formula, space group, theory, remark, result
KCoHfSe3, "P21/m, no. 11", DFT (r2SCAN), -, E_above_hull 0.0 meV atom⁻¹; cohesive energy per atom 4.50 eV atom⁻¹; mass density 5.73 g cm⁻³; formation energy per atom including spin-orbit coupling -1.243 eV atom⁻¹
PrUO4, "R-3m, no. 166", r2SCAN+U, 4f levels left out, E_above_hull 0.0 meV atom⁻¹; mass density 8.86 g cm⁻³; M_tot (excl. 4f) 0.00 μB per formula unit
Cs2NaCaCl5, "Cmc21, no. 36", r2SCAN+rVV10, -, E_above_hull 61 meV atom⁻¹; cohesive energy per atom 3.71 eV atom⁻¹; mass density 2.97 g cm⁻³